Within r2SCAN+D3(BJ)-ATM, V2LuK3O8 (P-3m1) is found to have a cell volume V of 220.1 Å³ and a number of formula units Z of 1.